Simulation summary

Within DFT-r2SCAN, the (011) surface of Sc3Ir4Al (Pmmm) (ending in half a plane of ScIr over ScIr and ScIr) is found to have a WF of 3.3 eV.

Within DFT-r2SCAN, the (10-13) surface plane of CuTi4O2 (P-3m1) is found to have a WF of 3.4 eV.

The (10-10) surface plane of Al3FeTi2 (P63/mmc) (8.7 Å thick) was studied in DFT-r2SCAN (remark: doubtful), where its WF equals 4.0 eV.

The (11-2) surface of Pd13Ge2 (P-1) (ending in Pd13Ge2 over Pd13Ge2) was studied in DFT-r2SCAN, where its WF equals 5.0 eV.

The (0001) surface plane of Al9Fe3Si (P63/mmc) (Si termination above 3 Al) was studied in DFT-r2SCAN, where its WF equals 4.5 eV.

The (101) surface plane of HgGeSb2 (I-42d) was studied in r²SCAN+rVV10, where its WF equals 4.5 eV.

The (012) surface plane of Fe4Cr (Fmmm) was studied in DFT-r2SCAN, where its WF equals 4.1 eV.

Within DFT-r2SCAN, the (10-11) surface plane of RuV3Zr2 (P63/mmc) (Zr termination above 2 V) is found to have a WF of 3.8 eV.

The (101) surface plane of Nb2Ti3C4 (C2/m) was studied in DFT-r2SCAN, where its WF equals 4.2 eV.

Within DFT-PBEsol, the (100) surface plane of Ni3Pt (I4/mmm) (5.4 Å thick) is found to have a WF of 5.2 eV.

Within DFT-PBEsol, the (100) surface of Sc2Pd2Ag (P4/mbm) (7.3 Å film) is found to have a WF of 3.4 eV.

Within DFT-r2SCAN, the (31-1) surface plane of Ti2Hf2C3 (C2/m) is found to have a WF of 3.6 eV.

Within DFT-PBEsol, the (010) surface plane of AlCr4B4 (Immm) (non-spin-polarized) is found to have a WF of 4.1 eV.

The (201) surface of Hf3Ge (P42/n) was studied in DFT-r2SCAN, where its WF equals 3.6 eV.

The (100) surface plane of GaFe6 (C2/m) was studied in DFT-r2SCAN, where its WF equals 4.4 eV.

Within DFT-r2SCAN, the (100) surface plane of Sn2ZnSr (P21/m) is found to have a WF of 3.2 eV.